As measured, unstrained TeO2 (α, P41212) has an optical gap of 3.75 eV. When γ-TeO2 (P212121) (+4.5% shear strain between [010] and [100]) is calculated with optB88-vdW, the calculated band-gap energy is 3.03 eV.
When Pt12CuZn3 (P4/mmm) is calculated with DFT-r2SCAN, the calculated band gap including spin-orbit coupling is 0.00 eV.
When Sc2Cr4Si5 (Ibam) is calculated with DFT-r2SCAN (remark: metallic, and in good metals electrons carry most of the heat), the ratio of bulk modulus to shear modulus is 0.96, the longitudinal elastic wave velocity (v_l) is 7.29 km s⁻¹, the transverse sound velocity is 4.81 km s⁻¹, the mean sound velocity v_m is 5.27 km s⁻¹, the T_D is 655 K and the theoretical minimum κ_L is 1.6 W m⁻¹ K⁻¹.
We ran DFT-HSE06 on La4PtTeSe2 (P2/m) and found that its calculated band-gap energy is 0.00 eV.
We ran DFT-HSE06 on InVO4-III and found that its calculated E_g (direct) is 4.71 eV and its calculated band gap including spin-orbit coupling is 4.71 eV.
We ran r2SCAN+U ΔSCF, scaled to measurement on Li2SrSiO4 (I-42m) and found that its estimated energy of the first Ce³⁺ 4f–5d absorption band is 3.52 eV.
We ran r2SCAN+rVV10 on BiInS (Pnma) and found that its electron effective mass along c is 0.12 mₑ, its electron effective mass along [010] is 0.13 mₑ and its m_e* along a is 0.24 mₑ.
When LaTiGaGe2 (I-4m2) is calculated with DFT-r2SCAN (remark: doubtful: the average over energy may be far from the value at the Fermi level itself, and can even change the other way), the N(E) within ~0.2 eV of E_F is 0.696 states/eV per atom.
We ran DFT-r2SCAN on CuB2S4O16 (P-1) and found that its E_above_hull is 0.0 meV atom⁻¹, its crystal binding energy relative to isolated atoms is 4.71 eV atom⁻¹ and its volumetric mass density is 2.84 g/cc.
We ran MACE-MPA-0 (machine-learned potential) on TiZr3Co4 (Pmmm) and found that its V/N is 15.5 Å3/atom.
We ran DFT-r2SCAN on GdFeCoSi2 (I-4m2) and found that its average interband ε₂ between 800 and 2500 nm is 24.
We ran DFT-r2SCAN on Mg7Ni2Cu2 (C2/m) and found that its average Bader charge of Mg is 1.39 e, its average Bader charge of Ni is -2.21 e and its average Bader charge of Cu is -2.65 e.
We ran DFT-r2SCAN on MgZnGeO4 (P4122) and found that its root-mean-square displacement of oxygen along the c axis at 298 K is 0.069 Å and its 298 K rms displacement ⟨u_⊥c²⟩^(1/2) of oxygen atoms is 0.069 Å.
We ran DFT-r2SCAN on BaAgAu2Zn (I-4m2) and found that its optical reflectivity R at 450 nm is 56 %, its optical reflectivity R at 550 nm is 63 %, its optical reflectivity R at 633 nm is 65 % and its optical reflectivity R at 650 nm is 65 %.
When ScRh3Ga2 (P-3m1) is calculated with DFT-r2SCAN, the scandium 3d density of states at the Fermi energy per eV per scandium atom is 0.22, the rhodium 4d density of states at the Fermi energy per eV per rhodium atom is 0.25, the gallium 4s density of states at the Fermi energy per eV per gallium atom is 0.019 and the gallium 4p density of states at the Fermi energy per eV per gallium atom is 0.16.
We ran r2SCAN with HSE06 band edges on a strontium interstitial (Sr_i) in SrAl4O7 (C2/c) (remark: further charges may be stable) and found that its number of unpaired electrons in the +2 charge state is 0.00 and its number of unpaired electrons in the +1 charge state is 1.
We ran DFT-r2SCAN on Sc2IrAl8 (P4/mmm) and found that its number of electrons in occupied 3d states per Sc atom is 2.2, its barycentre of the filled part of the Sc 3d band referenced to the Fermi energy is -2.16 eV, its number of electrons in occupied 5d states per Ir atom is 8.3, its barycentre of the filled part of the Ir 5d band referenced to the Fermi energy is -3.89 eV, its number of electrons in occupied 3p states per Al atom is 2.2 and its barycentre of the filled part of the Al 3p band referenced to the Fermi energy is -3.74 eV.
We ran r2SCAN + spin-orbit coupling on As2Se3 (P-1) and found that its 900 K thermoelectric power (TEP) without doping is -157 μV/K.
When CH4N2S (P-421m) is calculated with HSE06+D3, the calculated band-gap energy is 4.94 eV.
When a vacancy on the selenium sublattice (V_Se) in ScPSe3S (P-1) (2i site at (0.12, 0.54, 0.79)) is calculated with r2SCAN+rVV10 with HSE06 band edges (remark: further charges may be stable), the luminescence band width at 300 K for capture of an electron by the defect with charge +1 is 0.43 eV.
When Y2ZrO5 (Pnma) is calculated with DFT-r2SCAN, the specific heat c_v at 298 K is 0.449 J/g·K.
When LiTlHgF6 (P-31c) is calculated with DFT-r2SCAN, the electron band mass is 0.50 mₑ.
When Mg2TaNi3Sb3 (Cc) is calculated with DFT-r2SCAN, the m*_h,b is 0.65 mₑ, the hole effective mass at 4° from the a* axis is 0.72 mₑ and the hole eff. mass (4° from c) is 0.83 mₑ.
When a substitutionally disordered alloy of ZnGa0.75Al1.25O4 (Fd-3m) is calculated with DFT-r2SCAN, the mean nearest-neighbor Al–O bond distance is 1.92 Å and the mean nearest-neighbor Ga–O bond distance is 1.98 Å.
When La2PtAuZn4 (Amm2) is calculated with DFT-r2SCAN, the calculated band-gap energy is 0.00 eV.
We ran DFT-PBEsol on Mn4AgAl3 (P4/mmm) and found that its formation energy per atom is -0.21 eV atom⁻¹.
We ran DFT-r2SCAN on Y2FePdC (P4/mmm) and found that its V_zz(Y) is -17.3 ×10²¹ V/m², its yttrium electric field gradient (EFG) asymmetry parameter is 0.07, its V_zz(Fe) is -13.9 ×10²¹ V/m², its iron electric field gradient (EFG) asymmetry parameter is 0.00, its V_zz(Pd) is 4.27 ×10²¹ V/m² and its palladium electric field gradient (EFG) asymmetry parameter is 0.00.
We ran DFT-r2SCAN on MgPt7In2P2 (I4/mmm) and found that its real part of the dielectric function at 633 nm is -5.8 and its imaginary dielectric function ε_2(633 nm) is 27.
When Lu4O (Pm-3m) is calculated with PET-OMAD-S (machine-learned potential), the Voigt–Reuss–Hill shear modulus is 36.78 GPa, the polycrystalline Young's modulus (Hill) is 94.46 GPa, the elastic modulus C11 is 105.8 GPa, the elastic modulus C12 is 56.55 GPa, the elastic modulus C44 is 48.12 GPa and the ν_H is 0.284.
When a neutral scandium interstitial (Sc_i) in Y6ScAlN8 (P2/m) (32-atom supercell, elemental reference states) is calculated with DFT-PBEsol, the ΔE_f is 0.33 eV.
When NiGe2 (Cmce) is calculated with DFT-r2SCAN, the bulk resistivity at room temperature is 17.0 μΩ-cm.
When YPt2GaGe (P4/nmm) is calculated with DFT-r2SCAN, the V/N is 18.3 Å3/atom.